1. O4 Ta1 V1(010) slab in P2_1/c, thickness t = 9.4 Å: r2SCAN meta-GGA largest atomic spin magnetic moment 1.667 μB
2. Ir1 Pt1 Ti1 in P6_3/mmc: DFT-LDA DOS near EF (about ±0.2 eV) 0.603 states/eV per atom
3. Ga2 Ir1 Sc1 in Cmcm: r2SCAN meta-GGA C44 61.5 GPa, C55 77.9 GPa, C66 14.4 GPa
4. Te7 Y6 Zr1 in R-3: r²SCAN+rVV10 largest atom-resolved magnetic moment 0.60 μB, saturation magnetic polarisation Js 0.00 T, absolute value of the spin polarization at EF 0.00 %, lowest energy among non-FM spin configurations, referenced to FM -9 meV per magnetic atom
5. Ag8 Ca1 Pd4 in I4/mmm: r2SCAN meta-GGA nearest-neighbour bond length d(Pd–Ag) 2.71 Å, nearest-neighbour bond length d(Ca–Ag) 3.22 Å
6. Ca5(BO3)3F in Cm, electrons: r²SCAN + SOC highest power factor normalised by the relaxation time at room temperature 3.2 ×10¹⁰ W/(m K² s), highest power factor normalised by the relaxation time at 600 K 8.5 ×10¹⁰ W/(m K² s), highest power factor normalised by the relaxation time at 900 K 14 ×10¹⁰ W/(m K² s)
7. Ba1 Cu1 P1 S4(100) slab in I-4, thickness t = 16.9 Å: r2SCAN meta-GGA surface ionization energy 4.95 eV
8. CsLuGeSe3 in P21/m: r²SCAN+rVV10 density of states effective mass for electrons 1.6 mₑ, effective density of states at the conduction band edge at room temperature 5e+19 cm⁻³, CB1–CB2 separation 0.86 eV, mh* 0.91 mₑ, m*_DOS,h 2.4 mₑ, effective density of states for holes at room temperature 9.3e+19 cm⁻³